Calculated properties

With r²SCAN, we obtain for intermetallic HfNbAl₂ [P4/mmm] a first-neighbor distance r(Al–Al) of 2.91 Å and a nearest-neighbour Hf–Nb distance of 2.91 Å.
With r²SCAN, we obtain for SrPdAgZn [R3m] a nearest-neighbour Pd–Zn distance of 2.60 Å, a nearest-neighbour Ag–Zn distance of 2.69 Å and a nearest-neighbour Sr–Ag distance of 3.16 Å.
Calculations on AmReH₉ (americium rhenium hydride) [P6₃/mmc] with r²SCAN yield a nearest-neighbour Re–H distance of 1.66 Å and a nearest-neighbour Am–H distance of 2.54 Å.
With r²SCAN+rVV10, we obtain for BaSc₂Sb₂O [P4/mmm] a nearest-neighbour Sc–O distance of 2.18 Å, a nearest-neighbour Sc–Sb distance of 2.97 Å and a nearest-neighbour Ba–Sb distance of 3.62 Å.